Computed values

crystal  symmetry  functional  result
AuCu3Zn4  #123  r2SCAN+SOC  cell volume (8 atoms) 105.8 Å³
Pb3SnRu2O9  P4/mmm  PBEsol  volume of the conventional unit cell 189.7 Å³; number of formula units Z 1
AuTe2Tl  #127  r2SCAN  volume of the conventional unit cell (8 atoms) 263.9 Å³
C2NbSi  #156  PBE  unit cell volume 98.78 Å³; number of atoms in the cell 8